Simulation summary

Task: estimate the DFT-r2SCAN result for As₄HfScY₂ in P2/m.
Answer: absorptive part of the interband relative permittivity at 3 eV 11 and absorptive part of the interband relative permittivity at 5 eV 10

Q: What does DFT-r2SCAN give for GeLaZn₂ in P4/mmm?
A: The absorptive part of the interband relative permittivity at 3 eV is 8.6 and the absorptive part of the interband relative permittivity at 5 eV is 6.2.

Task: estimate the DFT-r2SCAN result for HfLaNi₂ in P4/mmm.
Answer: absorptive part of the interband relative permittivity at 3 eV 13 and absorptive part of the interband relative permittivity at 5 eV 8.7

Q: What does DFT-r2SCAN give for InIrSc₂ in P4/mmm?
A: The absorptive part of the interband relative permittivity at 0.5 eV is 19, the absorptive part of the interband relative permittivity at 0.75 eV is 20, the absorptive part of the interband relative permittivity at 1 eV is 25, the absorptive part of the interband relative permittivity at 1.25 eV is 27, the absorptive part of the interband relative permittivity at 1.5 eV is 28 and the absorptive part of the interband relative permittivity at 2 eV is 19.

Task: estimate the DFT-r2SCAN result for Ga₂MnZn in P4/mmm.
Answer: absorptive part of the interband relative permittivity at 3 eV 20 and absorptive part of the interband relative permittivity at 5 eV 8.3

Q: What does DFT-r2SCAN give for Ga₂MgSc₃ in P4/mmm?
A: The absorptive part of the interband relative permittivity at 3 eV is 13 and the absorptive part of the interband relative permittivity at 5 eV is 8.8.

Q: What does DFT-r2SCAN give for Nb₆Sn₆Zr in P6/mmm?
A: The absorptive part of the interband relative permittivity at 0.5 eV is 48, the absorptive part of the interband relative permittivity at 0.75 eV is 50, the absorptive part of the interband relative permittivity at 1 eV is 37, the absorptive part of the interband relative permittivity at 1.25 eV is 30, the absorptive part of the interband relative permittivity at 1.5 eV is 29 and the absorptive part of the interband relative permittivity at 2 eV is 21.

Q: What does DFT-r2SCAN give for Ag₃Mg in P6₃/mmc?
A: The absorptive part of the interband relative permittivity at 0.5 eV is 31, the absorptive part of the interband relative permittivity at 0.75 eV is 18, the absorptive part of the interband relative permittivity at 1 eV is 35, the absorptive part of the interband relative permittivity at 1.25 eV is 27, the absorptive part of the interband relative permittivity at 1.5 eV is 10 and the absorptive part of the interband relative permittivity at 2 eV is 3.2.

Q: What does DFT-r2SCAN give for Si₂Ti₃ in P4/mbm?
A: The absorptive part of the interband relative permittivity at 3 eV is 15 and the absorptive part of the interband relative permittivity at 5 eV is 9.1.

Q: What does DFT-r2SCAN give for AuPdSn₄ in P2₁/c?
A: The absorptive part of the interband relative permittivity at 3 eV is 13 and the absorptive part of the interband relative permittivity at 5 eV is 5.1.

Q: What does DFT-r2SCAN give for Th2NiB10 in Pbam?
A: The absorptive part of the interband relative permittivity at 0.5 eV is 36, the absorptive part of the interband relative permittivity at 0.75 eV is 26, the absorptive part of the interband relative permittivity at 1 eV is 21, the absorptive part of the interband relative permittivity at 1.25 eV is 21, the absorptive part of the interband relative permittivity at 1.5 eV is 18 and the absorptive part of the interband relative permittivity at 2 eV is 9.9.

Task: estimate the DFT-r2SCAN result for Ti2CrPtN in P4/mmm.
Answer: absorptive part of the interband relative permittivity at 3 eV 17 and absorptive part of the interband relative permittivity at 5 eV 10